| Formula | Symmetry | System | Theory | Remark | Result |
|---|---|---|---|---|---|
| SnPbSeTe | I-4m2 | - | WC | doubtful: it includes the strain energy of another functional's geometry | energy relative to the composition-weighted average of Pb$_{2}$SeTe and Sn$_{2}$SeTe in their I41/amd forms 3.127 meV atom⁻¹ |
| Tl3VSe4 | I-43m | - | r2SCAN+rVV10 | - | average Tl Bader charge 0.56 e; average V Bader charge 1.42 e; average Se Bader charge -0.78 e |
| HfGaAl | No. 65 | - | r2SCAN | - | absorptive part of the interband relative permittivity at 0.5 eV 56; absorptive part of the interband relative permittivity at 0.75 eV 38; absorptive part of the interband relative permittivity at 1 eV 32; absorptive part of the interband relative permittivity at 1.25 eV 29; absorptive part of the interband relative permittivity at 1.5 eV 26; absorptive part of the interband relative permittivity at 2 eV 23 |
| RbTi$_{2}$Br$_{9}$ | No. 13 | vacant bromine site (Va$_{\mathrm{Br}}$), Wyckoff site 4g, x = 0.29, y = 0.4, z = 0.45 | r2SCAN+rVV10 with HSE06 band edges | further charges may be stable | PL band width W(300 K) for hole capture by the 0 state 0.40 eV |
| ordered Mg$_{0.125}$Zn$_{0.875}$S | No. 121 | - | PET-OMat-S+D3(BJ) (machine-learned potential) | - | minimum optical phonon frequency ω$_{min}$ at the Γ point (imaginary modes negative) 72.26 cm⁻¹ |
| Nb2VC3 | P4/nmm | - | PBEsol | - | net magnetization 0.00 μB/atom |
| TaC(100)/MgF$_{2}$(110) junction | - | - | r2SCAN+rVV10 | this method failed a lab check: work of separation | work of separation per unit area 0.840 J m-2 |
| Pr$_{2}$BiO$_{2}$ | No. 139 | - | r2SCAN | - | energy width ΔE of the hyperbolic window 1.75 eV; mean imaginary dielectric constant ε₂ due to interband transitions at wavelengths of 800 to 2500 nm 1.0 |
| K$_{2}$CdThTe$_{4}$ | No. 10 | - | r2SCAN | - | minimum optical phonon frequency ω$_{min}$ at the Γ point (imaginary modes negative) 19.52 cm⁻¹; direction-averaged optical dielectric constant 6.371; isotropically averaged refractive index n(λ → ∞) 2.524 |
| Eu3RuO7 | Cmcm | - | r2SCAN | - | number of 5d electrons per europium atom in filled states 1.1; Eu 5d-band center vs. VBM (occupied states) -3.08 eV; number of 4f electrons per europium atom in filled states 6.2; Eu 4f-band center vs. VBM (occupied states) -0.99 eV; number of 4d electrons per ruthenium atom in filled states 5.5; Ru 4d-band center vs. VBM (occupied states) -4.13 eV |
| C$_{6}$H$_{5}$N$_{3}$OS | No. 4 | - | r2SCAN+rVV10 | - | number of 2p electrons per nitrogen atom in filled states 3.4; N 2p-band center vs. VBM (occupied states) -4.31 eV; number of 3p electrons per sulfur atom in filled states 3.5; S 3p-band center vs. VBM (occupied states) -3.83 eV |
| Sr(OH)I | Pnma | holes | r2SCAN + SOC | - | (S²σ/τ)_max at T = 300 K 18 ×10¹⁰ W/(m K² s); (S²σ/τ)_max at T = 600 K 31 ×10¹⁰ W/(m K² s); (S²σ/τ)_max at T = 900 K 41 ×10¹⁰ W/(m K² s) |
| AgInZrS4 | Imma | - | r2SCAN + SOC | The undoped crystal's own electrons and holes change the coefficient by 10 μV/K or more up to 10¹⁸ per cm³ at 900 K, and the second set's often at heavier doping and lower temperature too. Those values hang on the gap, and on giving electrons and holes the same relaxation time. r2SCAN usually makes a gap too narrow. HSE06 gives these bands a gap of 1.45 eV | S (undoped, 600 K) -251 μV/K; S (undoped, 900 K) -167 μV/K |
| CaBi2O6 | P42/mnm | - | r2SCAN | - | average phonon wavenumber 317 cm⁻¹; Debye temperature Θ$_{D}$ based on the mean phonon frequency ⟨ω⟩ 609 K; largest gap in the vibrational density of states (VDOS) 50 cm⁻¹; zero-point vibrational energy 59.0 meV atom⁻¹; specific heat at constant volume at 298 K 0.324 J/(g K) |
| Au$_{3}$Al$_{2}$(100) | No. 62 | 11.9 Å thick layer | BLYP | - | WF 3.88 eV |
| La$_{2}$Rh$_{4}$AuSn$_{3}$ | No. 115 | - | r2SCAN | - | minimum Rh–Sn interatomic distance 2.58 Å; minimum Rh–Au interatomic distance 2.71 Å; minimum La–Rh interatomic distance 3.28 Å |